Computed values

1. ordered HgS0.75Te0.25 in Pmn21, #31: PET-MAD-S 1.6 (machine-learned potential) θD from the mean sound velocity 146.5 K